{"compound": "TlSnF3", "space_group": "R3c", "method": "optB86b-vdW", "net magnetic moment per formula unit [μB]": 0.00}
{"compound": "ZnNiMnF6", "space_group": "P42nm, tetragonal", "method": "r2SCAN+U", "magnetic moment [μB/formula unit]": 3.00}